## Mg₅Al₇O₁₆ in P2/m, (100) face, 2 O termination above 2 Al and, on the other side, Mg₂Al₂O₄ termination above 2 O and MgAl
r2SCAN meta-GGA results
average surface energy: 1.92 J/m^2
mean direction-averaged surface stress (tensile positive): -0.6 N/m

## Ti2Ni2Ir2ZnAl in P-4m2, (100) surface, ending in TiNiIrAl over TiNiIrZn and, on the other side, ending in TiNiIrZn over TiNiIrAl
r2SCAN meta-GGA results
average surface energy: 2.37 J/m^2
mean direction-averaged surface stress (tensile positive): 4.2 N/m

## SrNiGe₃ in I4mm, (101) face, Sr termination above Ge and Ni and, on the other side, Ge termination above Ge and Ni
r2SCAN meta-GGA results
average surface energy: 0.99 J/m^2
mean direction-averaged surface stress (tensile positive): 1.5 N/m

## δ-WN in P6̄m2, (101̄1) face, N termination above W and, on the other side, W termination above N
r2SCAN meta-GGA results
average surface energy: 1.57 J/m^2
mean direction-averaged surface stress (tensile positive): 4.7 N/m

## Sc₄P₃S in Cmmm, (010) face, Sc₂P₂ termination above Sc₂PS and, on the other side, Sc₂PS termination above Sc₂P₂
r2SCAN meta-GGA results
average surface energy: 0.81 J/m^2
mean direction-averaged surface stress (tensile positive): 1.7 N/m

## BaCa2Mg9 in R-3m, (10-11) surface, ending in half a plane of Ca over Mg
r2SCAN meta-GGA results
average surface energy: 0.71 J/m^2
mean direction-averaged surface stress (tensile positive): 0.3 N/m

## HfZr4Zn5 in P4/mmm, (001) surface, ending in Zr over Zn, Zr, Zn, Zr, Zn and Hf and, on the other side, ending in Zn over Zr, Zn and Hf
r2SCAN meta-GGA results
average surface energy: 2.03 J/m^2
mean direction-averaged surface stress (tensile positive): 2.8 N/m

## CaBe2Ge2-type YIr₂Si₂, (101) face, IrSi termination above IrSi and IrSi and, on the other side, 2 Y termination above IrSi
r2SCAN meta-GGA results
average surface energy: 1.95 J/m^2
mean direction-averaged surface stress (tensile positive): 1.4 N/m